Simulation summary

* BaAuSi (P213): r2SCAN unit cell volume 317.9 Å³, number of atoms in the cell 12, volume per atom 26.49 Å³